* KNBr (C2/m): HSE06 calculated least direct gap 5.46 eV, calculated band gap with spin-orbit coupling 5.25 eV, calculated least direct gap with spin-orbit coupling 5.37 eV
* Mg₃NiSi₃ (C2/m, No. 12), (001)-oriented surface, spin-paired calculation: r2SCAN work function 4.3 eV
* SrRh₂InSi (P4/nmm, No. 129): r2SCAN plasma frequency 4.21 eV, rms Fermi velocity 5.83 ×10⁵ m/s, resistivity times mean free path 17.5 ×10⁻¹⁶ Ω m², lowest plasma frequency 4.13 eV, highest plasma frequency 4.25 eV, resistivity times mean free path along best axis 15.9 ×10⁻¹⁶ Ω m²
* Al (100)/1L antimonene: r2SCAN+rVV10 unrelaxed work of separation 0.550 J/m², spacing 2.65 Å, work function of the contact 4.45 eV